First-principles data

DFT (r2SCAN) predicts that orthorhombic Os2Si (space group Pnma) has a unit cell volume (Z = 4) of 160.0 Å³.
DFT (r2SCAN) predicts that tetragonal Ge2IrPtTi2 (space group P-4m2) has a unit cell volume of 104.6 Å³, a number of atoms in the cell of 6 and a volume per atom of 17.44 Å³.
HSE06+D3 predicts that monoclinic Al3F12MgNO (space group Cm) has a unit cell volume (36 atoms) of 472.0 Å³.
hybrid DFT (HSE06) gives tetragonal BaNbO6ScSr (space group P4_2/m) a unit cell volume (20 atoms) of 269.6 Å³.